With r2SCAN meta-GGA, we obtain for Ti5Mn4 (space group C2/m) a cell volume V of 260.1 Å³ and a number of formula units Z of 2.
With r2SCAN meta-GGA, we obtain for UCd (space group P4/mmm) a unit cell volume (Z = 1) of 43.19 Å³.
With HSE06 hybrid DFT, we obtain for Ca$_{5}$Cd (space group No. 12) (remark: doubtful: it relaxed to a cell whose proportions differ from the given one's by over 8%) a unit cell volume of 469.3 Å³ and a number of formula units Z of 2.
With DFT (PBEsol), we obtain for SrCdZn2In (space group Imm2) a cell volume V (Z = 2) of 229.2 Å³.